Calculated properties

| compound | space group | theory | remark | result |
|---|---|---|---|---|
| Cu2Al2Si3P7 | P1 | r2SCAN | - | magnetic moment 0.00 μB/formula unit |
| KIrAs | P4/nmm | r2SCAN | - | total spin moment 0.00 μB per formula unit |
| Rb2LiLaH5 | P4/nmm | PBE | - | total magnetic moment 0.00 μB/formula unit |
| K2BaMo2O8 | R-3m | r2SCAN | - | total spin moment per formula unit 0.00 μB |
| V3Ag4ZnO8 | C2/m | r2SCAN | another spin order may be lower | magnetic moment 1.02 μB per formula unit |
| BiFe2AlO6 | R3 | mBJ | - | net moment 0.00 μB/formula unit |
| Sr5Bi2S8 | C2/m | HSE06+D3 | - | M_tot 0.00 μB per formula unit |
| CdMnTe2 | P312 | LDA | not the ground state | total spin moment 4.65 μB/formula unit |
| Gd2Mo3Si4 | P21/c | PBE+U | another spin order may be lower | net moment per formula unit 13.98 μB |
| BaBi(BO3)(TeO3) | R3 | r2SCAN | - | magnetic moment 0.00 μB per formula unit |
| CoFe3B4 | Pm | LDA (VWN) | other calculations of this phase find no net moment | net moment 3.29 μB/formula unit |
| NiMn3Te4 | C2/m | r2SCAN | another spin order may be lower | M_tot 3.08 μB per formula unit |
| Mg5O3Se2 | P-42m | r²SCAN+rVV10 | - | total magnetic moment 0.00 μB/formula unit |
| Lu2PdAg | Fm-3m | PBEsol | - | magnetic moment per formula unit 0.00 μB |
| Li23Mg6V3N16 | I-43m | r2SCAN | the magnetic order is undecided | magnetic moment 2.00 μB/formula unit |
| Fe2MnPt3Ni2 | Pmmm | PBE | not the ground state | magnetic moment 11.48 μB per formula unit |